Formula	Symmetry	Case	Theory	Remark	Result
Cu2GeSe3	Cc, no. 9	antisite Ge on the Cu sublattice, 4a site (0.01, 0.25, 0.5), most favorable growth conditions for the defect	r2SCAN with HSE06 band edges	further charges may be stable	formation energy at the VBM for charge state +3 2.00 eV; formation energy at the VBM for charge state +1 1.02 eV
SrCa2Te3	Immm, no. 71	antisite Sr on the Ca sublattice, defect formation energy minimized over growth conditions	r2SCAN+rVV10 with HSE06 band edges	-	formation energy at the VBM for charge state 0 0.05 eV
BaSi6N8	Imm2, no. 44	S-for-N substitution, 4c site (0.22, 0, 0.54), most favorable growth conditions for this defect	r2SCAN with HSE06 band edges	-	formation energy at the VBM for charge state +1 0.16 eV
ordered W0.5Mo0.5Se2	P-6m2, no. 187	antisite Se on the Mo sublattice, defect formation energy minimized over growth conditions	r2SCAN+rVV10 with HSE06 band edges	further charges may be stable	formation energy at the VBM for charge state +2 3.41 eV; formation energy at the VBM for charge state +1 3.17 eV; formation energy at the VBM for charge state 0 3.05 eV; formation energy at the VBM for charge state -1 3.75 eV; formation energy at the VBM for charge state -2 5.15 eV
collinsite (Ca2Mg(PO4)2·2H2O)	-	antisite Mg on the Ca sublattice, defect formation energy minimized over growth conditions	r2SCAN with HSE06 band edges	further charges may be stable	formation energy at the VBM for charge state +1 -0.77 eV; formation energy at the VBM for charge state 0 0.54 eV; formation energy at the VBM for charge state -1 7.87 eV; formation energy at the VBM for charge state -2 15.18 eV
La3ZnAlS7	P63	Si on Al's site, in the growth that favours it most	r2SCAN with HSE06 band edges	-	formation energy at the VBM for charge state +1 -1.80 eV; formation energy at the VBM for charge state -1 3.71 eV
Rb2PdF6	Fm-3m, no. 225	Cl-for-F substitution, defect formation energy minimized over growth conditions	r2SCAN with HSE06 band edges	-	formation energy at the VBM for charge state 0 0.71 eV
C15H10Cl2O	P-1	Cl vacancy, site 2i at 0.07 0.94 0.11, in equilibrium with the phases into which the crystal would decompose	r2SCAN+rVV10 with HSE06 band edges	further charges may be stable	formation energy at the VBM for charge state +1 2.31 eV; formation energy at the VBM for charge state 0 2.12 eV
ZnP2S6	C2/c, no. 15	Al-for-Zn substitution, defect formation energy minimized over growth conditions	r2SCAN with HSE06 band edges	-	formation energy at the VBM for charge state +1 -0.63 eV; formation energy at the VBM for charge state 0 1.25 eV; formation energy at the VBM for charge state -1 2.91 eV
Na2Sb4O7	C2/c, no. 15	Te-for-Sb substitution, Wyckoff position 8f (0.21, 0.43, 0.28), at the chemical potential limit most favorable to the defect	r2SCAN with HSE06 band edges	-	formation energy at the VBM for charge state +1 -0.64 eV; formation energy at the VBM for charge state 0 2.59 eV; formation energy at the VBM for charge state -1 5.04 eV; formation energy at the VBM for charge state -2 7.79 eV; formation energy at the VBM for charge state -3 10.35 eV
Ba2Y2O5	C2/m, no. 12	interstitial H, defect formation energy minimized over growth conditions	r2SCAN with HSE06 band edges	-	formation energy at the VBM for charge state +1 -1.67 eV; formation energy at the VBM for charge state -1 4.33 eV
sulvanite-type Cu3VTe4	-	Cu self-interstitial, defect formation energy minimized over growth conditions	r2SCAN+rVV10 with HSE06 band edges	-	formation energy at the VBM for charge state +1 0.01 eV; formation energy at the VBM for charge state 0 0.71 eV
KGeO(PO4)	Pna21, no. 33	Ga-for-Ge substitution, 4a site (0.13, 0.5, 0.56), most favorable growth conditions for the defect	r2SCAN with HSE06 band edges	-	formation energy at the VBM for charge state +1 0.58 eV; formation energy at the VBM for charge state 0 1.61 eV; formation energy at the VBM for charge state -1 3.11 eV
Ag2ZnSiTe4	I-4, no. 82	antisite Zn on the Ag sublattice, 2a site (0, 0, 0), most favorable growth conditions for the defect	r2SCAN+rVV10 with HSE06 band edges	further charges may be stable	formation energy at the VBM for charge state +1 -0.02 eV
Ba3Al(BO3)3	R-3, no. 148	O self-interstitial, defect formation energy minimized over growth conditions	r2SCAN with HSE06 band edges	-	formation energy at the VBM for charge state +1 1.56 eV; formation energy at the VBM for charge state 0 2.57 eV; formation energy at the VBM for charge state -1 4.89 eV; formation energy at the VBM for charge state -2 7.63 eV
Ruddlesden-Popper Ba2ZrS4	-	S vacancy defect, lattice site 4e (0, 0, 0.16), growth environment where the defect forms most readily	r2SCAN+rVV10 with HSE06 band edges	further charges may be stable; The perfect crystal gains by a distortion that a defect or a carrier set off in another calculation, so it is probably unstable at 0 K, and these numbers are for the undistorted form	formation energy at the VBM for charge state +2 -2.75 eV; formation energy at the VBM for charge state +1 -1.41 eV; formation energy at the VBM for charge state 0 -0.06 eV
GaPSeS3	P1, no. 1	N-for-S substitution, 1a site (0.36, 0.86, 0.26), most favorable growth conditions for the defect	r2SCAN with HSE06 band edges	further charges may be stable	formation energy at the VBM for charge state +1 2.94 eV; formation energy at the VBM for charge state 0 2.46 eV; formation energy at the VBM for charge state -1 3.38 eV
ordered Hg0.75Cd0.25S	Pmn21, no. 31	Hg self-interstitial, defect formation energy minimized over growth conditions	r2SCAN+rVV10 with HSE06 band edges	further charges may be stable	formation energy at the VBM for charge state +2 -0.16 eV; formation energy at the VBM for charge state +1 0.71 eV; formation energy at the VBM for charge state 0 1.59 eV
K3P6N11	P4132, no. 213	Na-for-K substitution, equilibrated with the material's decomposition phases, lattice site 8c (0.75, 0.75, 0.75)	r2SCAN with HSE06 band edges	-	formation energy at the VBM for charge state 0 0.19 eV
c-In2O3	-	Fe-for-In substitution, 8a site (0, 0, 0), most favorable growth conditions for the defect	r2SCAN with HSE06 band edges	-	formation energy at the VBM for charge state +2 -1.73 eV; formation energy at the VBM for charge state +1 -0.69 eV; formation energy at the VBM for charge state 0 0.61 eV; formation energy at the VBM for charge state -1 4.13 eV
CdZnSe2	Pmn21	Se on Zn's site, in the growth that favours it most	r2SCAN+rVV10 with HSE06 band edges	-	formation energy at the VBM for charge state +2 1.08 eV; formation energy at the VBM for charge state +1 1.08 eV; formation energy at the VBM for charge state 0 1.39 eV; formation energy at the VBM for charge state -1 2.96 eV; formation energy at the VBM for charge state -2 4.10 eV
monoclinic Y2O3	C2/m	Mg on Y's site, site 4i at 0.47 0 0.19, in the growth that favours it most	r2SCAN with HSE06 band edges	-	formation energy at the VBM for charge state +1 1.78 eV; formation energy at the VBM for charge state 0 1.83 eV; formation energy at the VBM for charge state -1 2.85 eV
Bi2W2O9	Pbcn	N on O's site, site 8d at 0.09 0.47 0.99, in the growth that favours it most	r2SCAN with HSE06 band edges	-	formation energy at the VBM for charge state +3 -0.37 eV; formation energy at the VBM for charge state +2 0.46 eV; formation energy at the VBM for charge state 0 3.29 eV; formation energy at the VBM for charge state -1 4.48 eV
DyOF	R-3m, no. 166	Hf-for-Dy substitution, defect formation energy minimized over growth conditions	r2SCAN with HSE06 band edges	-	formation energy at the VBM for charge state +1 -4.25 eV; formation energy at the VBM for charge state -1 7.39 eV
Cu2ZnIn2S5	Cm, no. 8	interstitial H, defect formation energy minimized over growth conditions	r2SCAN with HSE06 band edges	-	formation energy at the VBM for charge state +1 0.77 eV; formation energy at the VBM for charge state -1 2.65 eV
hexagonal Rb3Sb	P63/mmc	Sb vacancy, in the growth that favours it most	r2SCAN+rVV10 with HSE06 band edges	further charges may be stable	formation energy at the VBM for charge state +2 -0.42 eV; formation energy at the VBM for charge state +1 -0.21 eV; formation energy at the VBM for charge state 0 0.42 eV
Pb5O4(SO4)	P21/c, no. 14	F-for-O substitution, lattice site 4e (0.14, 0.67, 0.21), growth environment where the defect forms most readily	r2SCAN with HSE06 band edges	-	formation energy at the VBM for charge state +1 -1.88 eV; formation energy at the VBM for charge state -1 4.24 eV
RbBaScSi3O9	P21/c, no. 14	interstitial H, defect formation energy minimized over growth conditions	r2SCAN with HSE06 band edges	-	formation energy at the VBM for charge state +1 -1.98 eV; formation energy at the VBM for charge state -1 6.49 eV
4H-SiC	-	interstitial F, defect formation energy minimized over growth conditions	r2SCAN with HSE06 band edges	-	formation energy at the VBM for charge state +1 4.75 eV; formation energy at the VBM for charge state -1 6.74 eV
monoclinic Cu2GeS3	-	N-for-S substitution, 4a site (0.38, 0.08, 0.13), most favorable growth conditions for the defect	r2SCAN with HSE06 band edges	-	formation energy at the VBM for charge state 0 2.42 eV; formation energy at the VBM for charge state -1 2.48 eV
Hg2ZnTe3	Cc, no. 9	Li-for-Hg substitution, 4a site (0, 0.08, 0), most favorable growth conditions for the defect	r2SCAN+rVV10 with HSE06 band edges	-	formation energy at the VBM for charge state 0 0.57 eV; formation energy at the VBM for charge state -1 0.59 eV
Li2CaGeO4	I-42m	O vacancy, in the growth that favours it most	r2SCAN with HSE06 band edges	further charges may be stable	formation energy at the VBM for charge state +2 -3.59 eV; formation energy at the VBM for charge state +1 -1.44 eV; formation energy at the VBM for charge state 0 1.05 eV